According to r2SCAN, D022 HfGa₃ (001) (HfGa-terminated, with 2 Ga beneath and, on the other side, terminated by 2 Ga, with HfGa beneath) has a γ_avg of 1.60 J/m^2 and a mean tensile surface stress averaged over in-plane directions of 1.5 N/m.
According to MACE-MPA-0 (machine-learned potential), Y2TiMoCSi2 (Cm) (Cm order with 33% unlike pairs) has an energy measured from that of the Cm ordering with an unlike-pair fraction of 100% of 17.89 meV per atom.